First-principles data

crystal & theory & remark & result \\
\hline
InP(100) on top of MgGeAs2(001) & r2SCAN+rVV10 with HSE06 band edges & not checked against measurements & valence band discontinuity ΔE_v (positive if higher in InP) -0.23 eV; conduction band discontinuity ΔE_c (positive if higher in InP) -0.36 eV \\
NaBr(100) on top of cubic GeTe(100), lattice match 2 & r2SCAN+rVV10 with HSE06 band edges & - & valence band discontinuity ΔE_v (positive if higher in NaBr) -2.63 eV; conduction band discontinuity ΔE_c (positive if higher in NaBr) 2.43 eV \\